Simulation summary

At the r²SCAN level, PtAgB2F8 (P-3m1) (remark: doubtful) shows a unit cell dimension a of 5.054 Å, a unit cell dimension c of 7.708 Å and an avg. NN distance at the Pt site (6 neighbors) of 2.455 Å.